{"formula": "BaCaGeS4", "sg": "P21/m", "case": "(10-1)-oriented surface, terminated by Ca over 3 S, from the bulk band edges", "xc": "r2SCAN+rVV10", "surface electron affinity χ [eV]": 2.0}
{"formula": "In4AsP3", "sg": "Amm2", "case": "(001) surface, ending in half a plane of In over AsP, from the bulk band edges", "xc": "r2SCAN+rVV10", "surface electron affinity χ [eV]": 4.0}
{"formula": "ZrGe2O6", "sg": "C2/c", "case": "(100) surface, ending in O over Ge, O and O, from the bulk band edges", "xc": "r2SCAN meta-GGA", "surface electron affinity χ [eV]": 3.8}
{"formula": "BaSrMnSe3", "sg": "Pnma", "case": "(100)-oriented surface, terminated by Ba over Se, from the bulk band edges", "xc": "HSE06 hybrid DFT", "surface electron affinity χ [eV]": 2.1}
{"formula": "BaIn2P2", "sg": "P63/mmc", "case": "(0001) surface, ending in half a plane of Ba over P, from the bulk band edges", "xc": "r2SCAN+rVV10", "remark": "The ionisation energy lies outside the usual range, so it may be wrong", "surface electron affinity χ [eV]": 0.6}
{"formula": "Cu2CdGeSe3S", "sg": "Cm", "case": "(110) surface, ending in half a plane of Cd over Se, from the bulk band edges", "xc": "HSE06 hybrid DFT", "surface electron affinity χ [eV]": 4.3}
{"formula": "ordered AlAs0.5P0.5", "sg": "P-4m2", "case": "(100)-oriented surface, terminated by AlP over AlAs, from the bulk band edges", "xc": "r2SCAN meta-GGA", "surface electron affinity χ [eV]": 4.1}
{"formula": "LiAuS2", "sg": "C2/m", "case": "(100)-oriented surface, thickness t = 6.7 Å", "xc": "AM05", "surface electron affinity χ [eV]": 5.3}
{"formula": "WSTe", "sg": "Pmma", "case": "ultrathin sheet, 2L", "xc": "HSE06+D3", "surface electron affinity χ [eV]": 3.6}
{"formula": "HgCdTe2", "sg": "Pmn21", "case": "(010) surface, ending in HgTe over HgTe, from the bulk band edges", "xc": "r2SCAN+rVV10", "surface electron affinity χ [eV]": 4.9}
{"formula": "C26H20N4O18Tb2", "sg": "P-1", "case": "(001)-oriented surface, terminated by O (out of HO) over HN (out of H2N), H (out of H2N), C, C, H (out of HO) and C, from the bulk band edges", "xc": "HSE06 hybrid DFT", "remark": "4f levels left out", "surface electron affinity χ [eV]": 3.2}
{"formula": "Sr3BiN", "sg": "Pm-3m", "case": "(110) surface, ending in half a plane of Sr over SrBiN, from the bulk band edges", "xc": "r2SCAN+rVV10", "remark": "The ionisation energy lies outside the usual range, so it may be wrong", "surface electron affinity χ [eV]": 1.1}
{"formula": "AgInTeSe", "sg": "I212121", "case": "(110)-oriented surface, terminated by AgInSe2 over AgInTe2, from the bulk band edges", "xc": "r2SCAN+rVV10", "surface electron affinity χ [eV]": 5.0}
{"formula": "Pb4SnSe4Te", "sg": "Cm", "case": "(010)-oriented surface, thickness t = 6.5 Å", "xc": "r2SCAN meta-GGA", "surface electron affinity χ [eV]": 3.9}
{"formula": "V4O3F9", "sg": "C2", "case": "(001) surface, ending in half a plane of O over F, from the bulk band edges", "xc": "r2SCAN+U", "surface electron affinity χ [eV]": 6.6}
{"formula": "GaSbS3", "sg": "Pnma", "case": "(111)-oriented surface, terminated by S (out of GaS) over GaS, SbS, Ga (out of GaS) and S, from the bulk band edges", "xc": "HSE06 hybrid DFT", "surface electron affinity χ [eV]": 4.5}